Simulation summary

According to DFT-r2SCAN, V₂MgO₆ (#38) has a refractive index for polarisation parallel to the a-axis of 2.118, a refractive index for light polarized along the b axis of 1.646 and a n_c of 1.717.
At the r2SCAN+U level, beta-CuAgPO₄ shows an E_form of -1.6 eV per atom.
At the DFT-r2SCAN level, Fe2TiO5 (Cmcm) shows an E_form of -2.3 eV per atom. When it is measured, the formation enthalpy is -1753.5 kJ/mol (pseudobrookite, 298 K).
At the DFT-r2SCAN level, Mg2CoH6 (Fm-3m) shows an E_form of -0.2 eV per atom.
At the r2SCAN+rVV10 with HSE06 band edges level, the orthorhombic Rb₂ZnCl₄ (001)/tetragonal CuGaSe₂ (110) heterointerface shows a valence band offset (film relative to the substrate) of -3.36 eV and a conduction band offset (film relative to the substrate) of 1.24 eV.
According to DFT-HSE06, TiMgN₂ (#141) (lattice parameters set to MgTaN₂ values) has a min. optical phonon freq. at Γ (imag. as negative) of -231.3 cm-1.
At the r2SCAN with spin–orbit coupling level, Pb₂Li₃NaO₆ (#12) shows a spin splitting ΔE_VB of 0.00 meV, a valence-band spin-splitting coefficient α of 0.00 eV Å, an energy separation of the spin-split conduction bands of 0.00 meV and a spin-splitting strength α in the conduction band of 0.00 eV Å.
According to r2SCAN with hybrid band edges, amorphous Ta0.7Ca0.3O1.25N0.53 on monolayer MoS2 (remark: a learned potential made the glass; this method failed its lab check) has an electron tunneling barrier of 1.425 eV and a hole tunneling barrier of 0.685 eV.
According to DFT-HSE06, chromium incorporated on the molybdenum sublattice (Cr_Mo) in 2H-MoS₂ has a free-to-bound emission linewidth at 300 K (electron capture in charge state 0) of 0.22 eV.
At the r2SCAN+U+rVV10 shifted to the HSE06 gap level, Fe₂AgSrCl₈ (#12) shows a static refractive index n(0) of 1.87, a high-frequency relative permittivity of 3.49, a refractive index at 589 nm of 1.87, a static electronic birefringence of 0.052, an optical anisotropy Δn (589 nm) of 0.672 and a direct-transition absorption onset at α = 1 × 10⁴ cm⁻¹ of 1.80 eV.
According to DFT-r2SCAN, AgCu₄Pd (#216) has a position of the reflectivity dip of 720 nm and a dip reflectivity R_dip of 57 %.
According to r2SCAN+U, Cs₂CrCl₅·4H₂O (#15) has a m_h* along b of 12 m₀, a m_h* (7° from c) of 15 m₀ and an effective mass of holes at 7° to the bc-plane normal of 29 m₀.
According to DFT-r2SCAN, NaSbP₂O₈ (#12) has a conduction-band density-of-states effective mass of 1.0 m₀, an effective conduction band density of states (300 K) of 2.7e+19 cm^-3, a spacing of the two lowest CBs of 3.59 eV, a hole mass of 2.3 m₀, a density of states effective mass of holes of 3.2 m₀ and a VB effective density of states at 300 K of 1.4e+20 cm^-3.
According to DFT-r2SCAN, InCo₆As₄ (#187) has a logarithmic volume derivative of the magnetic moment of 4.22 and a bulk modulus B of 145 GPa.
According to TPSS, NaAgCdSe2 (P3m1) has a mean atomic volume of 25 Å^3/atom.
According to DFT-r2SCAN, D022-Ga₃Ti has a Ti 3d contribution to N(E_F) in states per eV per Ti atom of 0.88, a Ga 4s contribution to N(E_F) in states per eV per Ga atom of 0.017 and a Ga 4p contribution to N(E_F) in states per eV per Ga atom of 0.12.
At the HSE06+BSE level, Kr (#225) shows an exciton binding energy (lowest direct state) of 2.007 eV, a photon energy of the first optically allowed exciton resonance of 6.644 eV and a n(589 nm) with excitonic effects of 1.480. When Kr (fcc, Fm-3m) is measured, the exciton binding energy is 1.53 eV (Wannier series Rydberg, fitted for n >= 2). When Kr (solid, Fm-3m) is measured, the refractive index is 1.367 (at 589 nm, 67 K).
At the DFT-r2SCAN level, LaIrPdGe2 (P4/nmm) shows an imaginary part of the interband dielectric function at 3 eV of 9.5 and an imaginary part of the interband dielectric function at 5 eV of 8.3.
According to PET-MAD-S 1.6 (machine-learned potential), PdW (#129) has a bulk modulus B of 222 GPa.
At the r2SCAN+rVV10 level, PtTa₂Se₄S₂ (#12) shows an E_exfol of 23.0 meV Å⁻², an E_exf of 80 meV atom⁻¹, a density of states D(E_F) of the free-standing layer of 0.14 per eV per atom, an energy overlap between the valence and conduction bands of a single layer of 0.63 eV and a work function of the layer of 5.33 eV.
According to DFT-r2SCAN, RhCoLaAs₂ (#129) has an E_form of -0.9 eV per atom.
At the DFT-HSE06 level, VSrO₃ (#140) shows a size of the largest magnetic moment inside any vanadium atomic sphere of 0.76 Bohr magnetons.
At the band alignment in G0W0 (on r2SCAN's bands) level, the (0 0 1) face of DyTlTe₄ (#125) (remark: 4f levels left out) shows a surface G0W0 ionization potential of 4.10 eV and a surface electron affinity χ at the G_0W_0 level of 3.35 eV.
At the DFT-r2SCAN level, the (0001) face of GaZnY (#186) shows a surface energy of 1.4 J/m2.
According to r2SCAN+U, Hg₂Eu (#191) has a mean local plus induced spin moment per Eu atom of 7.31 Bohr magnetons.
At the DFT-r2SCAN level, AuZrGe₂ (#123) (remark: doubtful) shows a Fermi-surface average of v_F of 6.400 10⁵ m/s.
According to DFT-r2SCAN, Zr2Pd2CuAuIn2 (P-4m2) has a ratio of absorption cross-section to particle volume for a small sphere suspended in water at wavelengths of 400 to 700 nm of 15 μm²/μm³ and a ratio of absorption cross-section to particle volume for a small sphere suspended in water at wavelengths of 700 to 1350 nm of 6.5 μm²/μm³.
At the DFT-PBEsol level, ordered Cs₂Se₀.₅S₂.₅ (#8) (lattice parameters set to Fr₄SeS₅ values) shows a computed E_g (direct) of 1.242 eV.
At the DFT-r2SCAN level, Pt₄NbHf (#12) shows a mean atomic volume of 17 Å^3/atom.
According to r2SCAN+rVV10, SnPd₂Te₃ (#164) has a colour parameter L* of 86, an a* of 0.00, a CIELAB yellow-blue coordinate b* of 3 and a chroma in the CIE L*a*b* colour space of 3.
At the DFT-r2SCAN level, TiZr₄Pb₅O₁₅ (#8) shows a spontaneous polarization of 80.5 μC/cm², an upper bound on the polarization switching barrier of 36.7 meV atom⁻¹, an upper bound to the double-well depth of the polar distortion of 35.3 meV atom⁻¹, an ideal polarisation reversal field (upper limit) of 14.4 MV/cm and an excess energy of the non-polar reference phase over the polar crystal of 35.3 meV atom⁻¹.
According to SCAN, CsCl-type TlI (remark: without LO-TO splitting) has a top zone-centre optical mode of 22 cm-1. Experimentally, it has a zone-centre TO phonon of 53 cm⁻¹ (CsCl type, infrared absorption).